First-principles data

Sc6PtSeS (space group P-6, No. 174); MS0; volume of the conventional unit cell 178.8 Å³; number of atoms in the cell 9
GdAgGe (space group P-62m, No. 189); LDA; unit cell volume 177.0 Å³; number of atoms in the cell 9
L12 LuGa3; PET-OMat-S (machine-learned potential); volume of the unit cell (4 atoms) 75.62 Å³; volume per atom 18.90 Å³
Ba3CuGa2 (space group C2/c, No. 15); r2SCAN; cell volume V 799.7 Å³; number of formula units Z 4
ZnCdS2O8 (space group Amm2, No. 38); PBEsol+D3(BJ); cell volume V (24 atoms) 272.6 Å³
BiSb3S4Se2 (space group Cm, No. 8); HSE06+D3(BJ); volume of the unit cell (20 atoms) 488.6 Å³; volume per atom 24.43 Å³
CsK2TeH (space group P4/mmm, No. 123); revTPSS; unit cell volume (Z = 1) 176.4 Å³
Sr2ZnAl (space group R3m, No. 160); r2SCAN; unit cell volume (hexagonal axes, Z = 3) 432.4 Å³